We ran r2SCAN meta-GGA on Ti4NbGe3 (I4/mcm) and found that its B<sub>0</sub> is 148 GPa. When Sc3GaAl2N6 (P3m1) is calculated with GGA-PBEsol, the B<sub>0</sub> is 165 GPa. When Cs<sub>2</sub>RbSb<sub>2</sub>Cl<sub>9</sub> (#164) is calculated with r2SCAN+rVV10, the B<sub>0</sub> is 16 GPa. We ran PET-MAD-S 1.6 (machine-learned potential) on PdAu3Cu2In3 (P-62m) and found that its B<sub>0</sub> is 94 GPa. When HfSnO<sub>4</sub> (#109) is calculated with r2SCAN meta-GGA, the B<sub>0</sub> is 216 GPa. We ran r2SCAN meta-GGA on HfTi<sub>2</sub>Al (#63) and found that its B<sub>0</sub> is 111 GPa. When Pt5Ni7 (P2) is calculated with MACE-MPA-0 (machine-learned potential), the B<sub>0</sub> is 221 GPa. We ran r2SCAN+rVV10 on Ba<sub>3</sub>Au<sub>2</sub>O (#63) and found that its B<sub>0</sub> is 35 GPa. When W<sub>5</sub>B<sub>21</sub> (#176) is calculated with rev-vdW-DF2, the B<sub>0</sub> is 286 GPa. When LuSi<sub>2</sub>NbO<sub>8</sub> (#82) is calculated with PET-OMat-S+D3(BJ) (machine-learned potential), the B<sub>0</sub> is 225 GPa. When K2Pd3S4 (Fddd) is calculated with r2SCAN meta-GGA, the B<sub>0</sub> is 28 GPa. When antifluorite K<sub>2</sub>SnCl<sub>6</sub> is calculated with r2SCAN+rVV10, the B<sub>0</sub> is 20 GPa. In experiments on it, the bulk modulus is 14.3 GPa. We ran r2SCAN meta-GGA on Ba<sub>2</sub>GaSi (#38) and found that its B<sub>0</sub> is 28 GPa. We ran r2SCAN meta-GGA on B2 HoAu and found that its B<sub>0</sub> is 101 GPa. We ran r2SCAN meta-GGA on BaIr<sub>4</sub>Se<sub>8</sub> (#12) and found that its B<sub>0</sub> is 98 GPa. We ran r2SCAN meta-GGA on Ti<sub>3</sub>PN (#63) and found that its B<sub>0</sub> is 202 GPa. We ran r2SCAN meta-GGA on V<sub>3</sub>PdCu (#107) and found that its B<sub>0</sub> is 159 GPa. When Al<sub>3</sub>MoO<sub>6</sub> (#33) is calculated with r2SCAN+U, the B<sub>0</sub> is 167 GPa. We ran r2SCAN meta-GGA on Pb<sub>2</sub>HfZrO<sub>6</sub> (#146) and found that its B<sub>0</sub> is 36 GPa. When TiMoB<sub>4</sub> (#191) is calculated with r2SCAN meta-GGA, the B<sub>0</sub> is 289 GPa. When TaMoAu2 (Cmmm) is calculated with PET-OMAD-S (machine-learned potential), the B<sub>0</sub> is 219 GPa. When Ti<sub>10</sub>CoAs<sub>5</sub> (#97) is calculated with r2SCAN meta-GGA, the B<sub>0</sub> is 148 GPa. We ran GGA-PBE on skutterudite RhAs<sub>3</sub> and found that its B<sub>0</sub> is 116 GPa. Measurements on it find a bulk modulus of 130 GPa (skutterudite). When CaPdGa<sub>2</sub>Ge (#107) is calculated with r2SCAN meta-GGA, the B<sub>0</sub> is 81 GPa. When Ca<sub>2</sub>Pd<sub>3</sub>AuSi<sub>4</sub> (#115) is calculated with r2SCAN meta-GGA, the B<sub>0</sub> is 113 GPa. When TaW2 (P63/mmc) is calculated with r2SCAN meta-GGA, the B<sub>0</sub> is 268 GPa. We ran r2SCAN meta-GGA on Pd<sub>3</sub>Au<sub>2</sub>Al<sub>2</sub> (#12) and found that its B<sub>0</sub> is 145 GPa. We ran r2SCAN meta-GGA on BaPtSn<sub>3</sub> (#107) and found that its B<sub>0</sub> is 68 GPa. When Y8C3N (R-3m) is calculated with MACE-MPA-0 (machine-learned potential), the B<sub>0</sub> is 59 GPa. When UB<sub>2</sub> (#191) is calculated with r2SCAN meta-GGA, the B<sub>0</sub> is 205 GPa. In experiments on it, the bulk modulus is 216 GPa. We ran r2SCAN meta-GGA on MgTe (#225) and found that its B<sub>0</sub> is 50 GPa. When CoPd<sub>5</sub>Ge<sub>3</sub> (#25) is calculated with r2SCAN meta-GGA, the B<sub>0</sub> is 158 GPa.